## TiVSnC (space group P-3m1)
Eliashberg theory (on r²SCAN's linear response, with PBEsol's spin-orbit correction) results
γ (r2SCAN, with SOC correction if any): 5.46 mJ/(mol K²)
anisotropic Eliashberg Tc with the r2SCAN functional (incl. SOC correction, if any): 0.4 K
electron-phonon coupling constant: 0.34
r2SCAN superconducting transition temperature from isotropic Eliashberg theory including any spin-orbit correction: 0.1 K
clean-limit London penetration depth (r2SCAN, with any spin-orbit correction): 58 nm
clean-limit coherence length (r2SCAN, with any SOC correction): 3485 nm